{"compound": "MoLuO₄", "space_group": "C2/c", "method": "Boltzmann equation in the hybrid HSE06", "remark": "without scattering by spins", "ratio of the best direction's lattice thermal conductivity to the worst's at 300 K by the Boltzmann equation in HSE06": 1.31, "lattice thermal conductivity in its worst direction at 300 K by the Boltzmann equation in HSE06 [W/(m K)]": 4.42, "mean lattice thermal conductivity in HSE06 at 300 K [W/(m K)]": 5.25}
{"compound": "BiCr₃B₄O₁₂", "space_group": "R32", "method": "r2SCAN+U", "quadrupole coupling size (Cr) [MHz]": 3.28, "highest NQR line (Cr) [MHz]": 1.79}
{"compound": "PaSc₃Cs₄Se₈", "space_group": "R-3m", "method": "r2SCAN+rVV10", "states at Fermi level with spin-orbit coupling [per eV per atom]": 0.43}
{"compound": "TiOsFeAl", "space_group": "F-43m", "system": "+3.6% biaxial strain in the (001) plane, other dimensions held", "method": "HSE12s", "density of states within about 0.2 eV of the Fermi level [states/eV per atom]": 0.209, "spin polarisation near the Fermi level [%]": 94.62, "largest spin moment on one atom [μB]": 3.407}
{"compound": "ZrSc₄O₂N₄", "space_group": "C2/m", "method": "r2SCAN", "density [g/cm³]": 4.41, "energy above competing phases [meV/atom]": 80, "cohesive energy [eV/atom]": 6.78}
{"compound": "Al₃Tl₂NaF₁₂", "space_group": "R-3m", "method": "r2SCAN", "density [g/cm³]": 4.96}
{"compound": "Zn₂Hf₃N", "space_group": "Fd-3m", "method": "r2SCAN", "volume [Å³ per atom]": 18}
{"compound": "monazite-type strontium selenate", "system": "Na substitutional on Sr (Na_Sr)", "method": "r2SCAN with HSE06 band edges", "zero phonon line (electron capture at charge 0) [eV]": 4.37, "relaxation energy (electron capture at charge 0) [eV]": 1.41, "mean phonon energy (electron capture at charge 0) [meV]": 57, "lower bound on the Huang Rhys factor (electron capture at charge 0)": 24.7, "classical barrier to nonradiative capture (electron capture at charge 0) [eV]": 1.56, "emission peak if radiative (electron capture at charge 0) [eV]": 2.96}